Task: estimate the AM05 result for intermetallic NiAgAl2 in Fm-3m.
Answer: conventional cell volume (Z = 4) 220.2 Å³

Task: estimate the r2SCAN+rVV10 result for FrH (francium hydride) in Fm-3m.
Answer: cell volume V 262.8 Å³ and number of formula units Z 4

Task: estimate the r²SCAN result for LaNiBi2 in P4/nmm.
Answer: unit cell volume 210.8 Å³, number of formula units Z 2 and volume per atom 26.35 Å³

Task: estimate the PET-OMat-S (machine-learned potential) result for intermetallic MnFe2Pd3 in P4/mmm.
Answer: cell volume (Z = 1) 85.24 Å³ and volume per atom 14.21 Å³

Q: What does optB86b-vdW give for intermetallic CuBi in Cmcm?
A: The cell volume (Z = 4) is 185.0 Å³ and the volume per atom is 23.13 Å³.

Q: What does PET-OMAD-S (machine-learned potential) give for intermetallic ScTi6Mo in P-6m2?
A: The cell volume V (8 atoms) is 135.8 Å³.

Q: What does HSE12s give for Ba2CuPd3Zn4 in C222?
A: The unit cell volume (Z = 2) is 436.1 Å³ and the volume per atom is 21.80 Å³.

Task: estimate the GGA-PBE result for cubic ZrC.
Answer: unit cell volume 104.4 Å³ and number of atoms in the cell 8

Q: What does r²SCAN give for YbRhSn in P-62m?
A: The conventional cell volume (9 atoms) is 187.0 Å³.

Task: estimate the GGA-PBE result for intermetallic Ni2ZnSn6 in P4/mbm.
Answer: unit cell volume 382.5 Å³ and number of atoms in the cell 18

Q: What does r²SCAN give for UCo3B2 (uranium cobalt boride) in P6/mmm?
A: The unit cell volume is 63.84 Å³ and the number of atoms in the cell is 6.

Q: What does r2SCAN+rVV10 give for ordered W0.5Mo0.5STe in P3m1?
A: The conventional cell volume (6 atoms) is 128.3 Å³.

Task: estimate the GGA-PBE result for NiCr3B2C in Cmcm.
Answer: unit cell volume 238.8 Å³ and number of atoms in the cell 28

Q: What does rigid-ion Morse (force field) give for Sr2SiO4 in Fddd?
A: The unit cell volume is 875.3 Å³, the number of formula units Z is 8 and the volume per atom is 15.63 Å³.

Q: What does r²SCAN give for intermetallic Sr2Pd3Zn4Ga in P-4m2?
A: The unit cell volume (Z = 1) is 198.9 Å³ and the volume per atom is 19.89 Å³.

Q: What does WC give for MgCdZn4Se6 in P3m1?
A: The conventional cell volume is 293.9 Å³ and the number of formula units Z is 1.

Q: What does GGA-PBEsol give for ErMoN2 (erbium molybdenum nitride) in R-3m (remark: not the ground state)?
A: The unit cell volume (hexagonal axes, 12 atoms) is 135.1 Å³ and the volume per atom is 11.26 Å³.

Q: What does r²SCAN give for ScIn2GaO6 (scandium indium gallium oxide) in P-6m2?
A: The unit cell volume is 121.6 Å³ and the number of atoms in the cell is 10.

Q: What does MACE-MPA-0 (machine-learned potential) give for intermetallic Co3Pd2 in I4/mmm?
A: The cell volume V (Z = 2) is 129.3 Å³.

Task: estimate the GGA-PBE result for Ga5In3N8 (gallium indium nitride) in P3m1.
Answer: unit cell volume 213.3 Å³, number of formula units Z 1 and volume per atom 13.33 Å³

Q: What does vdW-DF-cx give for SnSiAs2 in I-42d?
A: The volume of the conventional unit cell is 387.3 Å³, the number of atoms in the cell is 16 and the volume per atom is 24.21 Å³.

Q: What does r2SCAN+rVV10 give for Tl3IBr2 in Cmcm?
A: The unit cell volume (Z = 4) is 831.8 Å³ and the volume per atom is 34.66 Å³.

Task: estimate the GGA-PBEsol result for ordered SnZr0.5Ti0.5O3 in R3m.
Answer: volume of the unit cell (hexagonal axes, 30 atoms) 400.8 Å³

Task: estimate the GGA-PBEsol result for AlBi2S4I in C2/m.
Answer: unit cell volume 406.3 Å³ and number of atoms in the cell 16

Q: What does r2SCAN+rVV10 give for AlB5N5Sb in P-6m2?
A: The unit-cell volume is 165.7 Å³ and the number of formula units Z is 1.

Task: estimate the GGA-PBEsol result for Ga12P6BiSb4As in Cm.
Answer: conventional cell volume (48 atoms) 1147 Å³

Task: estimate the SG4 result for intermetallic YCoGa2 in Cmcm.
Answer: cell volume V (Z = 4) 267.2 Å³

Q: What does AM05 give for rhombohedral Sb in R-3m?
A: The unit cell volume (hexagonal axes, 6 atoms) is 180.0 Å³.

Q: What does GGA-PBEsol give for fergusonite NbLaO4 in C2/c?
A: The unit cell volume is 325.0 Å³, the number of atoms in the cell is 24 and the volume per atom is 13.54 Å³.

Task: estimate the MACE-MPA-0 (machine-learned potential) result for YNbO4 (yttrium niobium oxide) in I41/amd.
Answer: unit cell volume (Z = 4) 365.6 Å³

Task: estimate the r²SCAN result for Ag2Al in Fmmm.
Answer: volume of the unit cell 196.9 Å³, number of atoms in the cell 12 and volume per atom 16.40 Å³

Task: estimate the EAM (force field) result for Zr3PdAu5Al3 in Imm2.
Answer: cell volume (24 atoms) 459.5 Å³